Computed values

According to r2SCAN, BaTa2O6 (C2/m) (at 300 K) has a cutoff frequency for 50% of the phonon heat transport of 50 cm⁻¹ and a cutoff frequency for 90% of the phonon heat transport of 319 cm⁻¹.
According to r²SCAN+U, Au5VO4 (C2/c) has a total magnetic moment per atom of 0.00 μB/atom.
According to r2SCAN, rhombohedral Ta₃Fe₈Pt intermetallic (R3m, no. 160) has a magnetic moment at the Pt site of 0.21 Bohr magnetons.
At the a search for hops corrected in HSE06 (with a learned potential, which alone relaxed some or all structures) level, monoclinic rubidium tantalum vanadium oxide (Rb₆Ta₅V₅O₂₈) (Pm, no. 6) (remark: here with no correction for the supercell's size) shows a HSE06 migration barrier of interstitial Cu along the lowest-energy path of 2.53 eV.
At the r²SCAN+rVV10 level, rhombohedral potassium erbium neptunium sulfide (K₃Er₃NpS₈) (R3̄m, no. 166) shows an electron eff. mass (ab plane) of 2.9 m0.
According to r²SCAN+rVV10, tetragonal lanthanum tin telluride (LaSnTe) (P4/nmm, no. 129) has a computed electronic band gap of 0.00 eV.
At the HSE06 + SOC level, hole-type charge carriers in cobaltite (CoAsS) shows a thermoelectric power at 900 K and a carrier density of 1e+18 cm⁻³ of 744 μV/K, a thermoelectric power at 900 K and a carrier density of 1e+19 cm⁻³ of 545 μV/K, a thermoelectric power at 900 K and a carrier density of 1e+20 cm⁻³ of 349 μV/K and a thermoelectric power at 900 K and a carrier density of 1e+21 cm⁻³ of 164 μV/K.
According to r2SCAN, MnP-type NiSi (at 600 kelvin) (remark: metallic, and in good metals electrons carry most of the heat; by r2SCAN, their part is 79 W/(m K) at 300 K; the lattice part leaves out scattering by electrons, so may be too high) has a κ_L of 5.6 W/mK, a k_L (no isotope scattering) of 5.6 W/mK, a phonon thermal conductivity for a grain size of 100 nm of 4.3 W/mK, a thermal diffusivity α (lattice only) of 1.7 mm²/s, a volumetric specific heat at constant volume of 3.36 MJ/(m³ K) and an anharmonic phonon linewidth as a percentage of phonon frequency (weighted by heat capacity) of 2.2.
According to r2SCAN, orthorhombic titanium molybdenum silicide (Ti₃MoSi₂) (Fmm2, no. 42) (+1% strain applied along the [010] axis) has a lowest optical phonon frequency at Γ (imaginary shown as negative) of 167.6 cm⁻¹.
At the r²SCAN with HSE06 band edges level, a C vacancy (V_C) in hexagonal Ba₃IrC₃N₃ (P6₃/m, no. 176) (at the chemical potential limit most favorable to the defect) shows a formation energy at the VBM for charge state +2 of 0.99 eV, a formation energy at the VBM for charge state +1 of 0.91 eV, a formation energy at the VBM for charge state 0 of 1.03 eV, a formation energy at the VBM for charge state -1 of 1.67 eV and a formation energy at the VBM for charge state -2 of 2.73 eV.
According to r2SCAN, monoclinic gold tin silicide (Au₈Sn₂Si) (C2/m, no. 12) has an interband contribution to ε_2 at 0.5 eV of 125, an interband contribution to ε_2 at 0.75 eV of 82, an interband contribution to ε_2 at 1 eV of 58, an interband contribution to ε_2 at 1.25 eV of 35, an interband contribution to ε_2 at 1.5 eV of 26 and an interband contribution to ε_2 at 2 eV of 17.
According to r2SCAN, CuPSe (Pnma) has a plasma frequency of 1.51 eV, a root-mean-square Fermi velocity of 3.13 ×10⁵ m/s, a bulk resistivity × electron mean free path of 74.2 ×10⁻¹⁶ Ω m², a minimum plasma energy ħω_p of 1.16 eV, a ħω_p (max) of 2.02 eV and a ρλ product along the best axis of 46.7 ×10⁻¹⁶ Ω m².
According to PBEsol, tetragonal Ca₂SrBaSb₂O (I4mm, no. 107) (-2.4% isotropic strain within the (001) plane) (remark: without LO-TO splitting) has an ω_max(Γ) of 306 cm⁻¹.
According to PBEsol, hexagonal Au₅Al intermetallic (P6̄2m, no. 189) (remark: doubtful: the k-mesh, or the interpolation on it, may be too coarse) has a DOS within ~0.2 eV of E_F of 0.297 states/eV per atom.
At the PBEsol level, cubic potassium sodium arsenide (KNa₂As) (Fm3̄m, no. 225) shows a computed electronic band gap of 0.53 eV.
According to r²SCAN + SOC, As2TeSe2 (R-3m) (remark: The undoped crystal's own electrons and holes change the coefficient by 10 μV/K or more up to 10¹⁹ per cm³ at 600 K and up to 10²⁰ at 900 K, and the second set's often at heavier doping and lower temperature too. Those values, of which some even have their sign reversed, hang on the gap, and on giving electrons and holes the same relaxation time. r2SCAN usually makes a gap too narrow. HSE06 gives these bands a gap of 0.52 eV) has a σ_a/τ (undoped, 300 K) of 0.013 ×10¹⁸ per Ω m s, a σ_a/τ (undoped, 600 K) of 0.72 ×10¹⁸ per Ω m s, a σ_a/τ (undoped, 900 K) of 3.6 ×10¹⁸ per Ω m s, a conductivity-to-relaxation-time ratio (undoped, c direction, 300 K) of 0.0090 ×10¹⁸ per Ω m s, a conductivity-to-relaxation-time ratio (undoped, c direction, 600 K) of 0.45 ×10¹⁸ per Ω m s and a conductivity-to-relaxation-time ratio (undoped, c direction, 900 K) of 2.0 ×10¹⁸ per Ω m s.